Compound, Method, Remark, Ev(film) - Ev(substrate) [eV], Ec(film) - Ec(substrate) [eV]
F-43m ZnSe(110) on I-42d ZnSnAs2(110), r2SCAN+rVV10 with HSE06 band edges, not checked against measurements, -0.96, 0.74
Fm-3m SnTe(110) on F-43m CdTe(110), r2SCAN+rVV10, this method missed its lab check, 0.71, -0.07
CuCl(110) covered by Si(110), r2SCAN+rVV10, this method missed its lab check, -0.02, -0.16
CdTe(111)B covered by TiS2(0001), r2SCAN+rVV10 with HSE06 band edges, -, -0.456, -1.13